First-principles data

Within DFT-r2SCAN, BSe3Y4 (space group Cmmm, orthorhombic) is found to have a total magnetic moment per formula unit of 0.00 μB.